Within r2SCAN+D4, SbCNCl6 (Cmc21) is found to have a total spin moment of 0.00 μB/formula unit.

Within DFT (r2SCAN), trigonal Ag₂Rb₃F₉ (P3̄m1, No. 164) is found to have a magnetic moment of 0.00 μB per formula unit.

Sr2RhO4 (I4/mmm) was studied in RPBE, where its magnetic moment equals 0.90 μB/formula unit.

tetragonal CoIr₂MgC (P4/mmm, No. 123) was studied in rev-vdW-DF2, where its total spin moment per formula unit equals 0.48 μB.

tetragonal MnKCsF₂Cl₄ (I4̄m2, No. 119) was studied in r2SCAN+SOC (remark: another spin order may be lower), where its net magnetic moment equals 3.00 μB/formula unit.

KRuF4 (P21/c) was studied in DFT (r2SCAN) (remark: the magnetic order is undecided), where its magnetic moment equals 1.00 μB per formula unit.

cubic Cu₂Mg₂Sm₃La₅ (F4̄3m, No. 216) was studied in DFT (r2SCAN) (remark: 4f moments left out; the magnetic order is undecided), where its total magnetic moment equals 0.76 μB/formula unit.

orthorhombic Fe₅As (Cmmm, No. 65) was studied in DFT (LDA), where its magnetic moment per formula unit equals 9.34 μB.

rhombohedral Li₅ON (R3̄m, No. 166) was studied in DFT (r2SCAN), where its net moment per formula unit equals 0.00 μB.

Within DFT (r2SCAN), tetragonal Ni₃Ti₅ (P4/mmm, No. 123) (remark: the magnetic order is undecided) is found to have a net magnetic moment of 0.00 μB per formula unit.

Within rVV10, rhombohedral iron(III) iodide (R3̄, No. 148) (remark: other calculations of this phase find no net moment) is found to have a magnetic moment of 1.0 μB per formula unit.

hexagonal GaCoY₃S₇ (P6₃, No. 173) was studied in DFT (PBEsol) (remark: another spin order may be lower), where its M_tot equals 1.00 μB per formula unit.

Within vdW-DF2, trigonal PtV₃S₃Se₅ (P3m1, No. 156) (remark: another spin order may be lower) is found to have a net magnetic moment of 3.11 μB/formula unit.

rhombohedral MoTiNa₂O₆ (R3, No. 146) was studied in DFT (r2SCAN), where its total magnetization per formula unit equals 0.00 Bohr magnetons.

ilmenite AgSbO3 (R-3) was studied in DFT (r2SCAN), where its magnetic moment equals 0.00 μB per formula unit.

monoclinic Ga₄Ni₃Na₆K₂ (C2/m, No. 12) was studied in r2SCAN+rVV10, where its net magnetic moment equals 0.00 μB/formula unit.

orthorhombic Al₄NiEr (Cmcm, No. 63) was studied in DFT (r2SCAN) (remark: 4f moments left out), where its magnetic moment equals 0.00 μB/formula unit.

hexagonal Ta₄SrO₁₁ (P6₃22, No. 182) was studied in hybrid DFT (HSE06), where its magnetic moment per formula unit equals 0.00 μB.

Within hybrid DFT (HSE06), rhombohedral Gd₂CCl (R3̄m, No. 166) is found to have a total magnetic moment of 14.53 μB per formula unit.

Within hybrid DFT (HSE06), Ti2Sn3O10 (P-421m) is found to have a total spin moment per formula unit of 0.00 μB.

monoclinic GaFe₂Rb₃O₆ (P2₁, No. 4) was studied in hybrid DFT (HSE06), where its total magnetization per formula unit equals 0.00 Bohr magnetons.

Within hybrid DFT (HSE06), orthorhombic ZnMg₂SeS₂ (Cmc2₁, No. 36) is found to have a magnetic moment of 0.00 μB/formula unit.

Within DFT (r2SCAN), Pd4Pb (I4/m) is found to have a magnetic moment of 0.00 μB/formula unit.

orthorhombic iron diarsenide (Pnnm, No. 58) was studied in DFT (r2SCAN), where its net moment equals 0.00 μB/formula unit.